Calculations on AsSbSr (P2₁/m) with r2SCAN+rVV10 yield a cell volume (Z = 2) of 182.6 Å³.

With PET-OMat-S (machine-learned potential), we obtain for NiCuAl (I4mm) a cell volume of 72.33 Å³ and a number of atoms in the cell of 6.